Simulation summary

With r2SCAN, we obtain for monoclinic Ag₈Au₂Mg (space group No. 12) an unscreened Drude plasma frequency ħω_p of 7.49 eV, a minimum unscreened ħω_p over polarizations of 7.38 eV, a Q_LSP (−ε′/ε″) at 633 nm of 6.5, a fraction of incident sunlight absorbed by an opaque specimen of 12 %, a VLT (10 nm film) of 56 % and a width of the photon-energy range with hyperbolic dispersion of 0.00 eV.